First-principles data

We ran HSE06 on LiPtSnY (F-43m, No. 216) and found that its computed band gap is 0.96 eV.
When Mg2FeRuGe2 (Ibam) is calculated with r2SCAN, the computed band gap is 0.00 eV.
We ran HSE06 on AlBGeO6Sr (P2_1/c, No. 14) and found that its computed band gap is 5.99 eV.
When C2H3CdCl2N3S (P2_1/c, No. 14) is calculated with HSE06, the computed band gap is 4.92 eV.
We ran HSE06 on PtRb2Se2 (Immm, No. 71) and found that its computed band gap is 2.06 eV.
We ran PBEsol on CoPt2W (Cmcm, No. 63) (pressurized to 4 GPa) and found that its computed band gap is 0.00 eV.
We ran HSE06 on AgAuIn2Ni (P3m1, No. 156) (ε_[11-20] = -3%, uniaxial) and found that its computed band gap is 0.00 eV.
We ran HSE06 on Ac2BrNO (I-4m2, No. 119) and found that its computed band gap is 1.77 eV.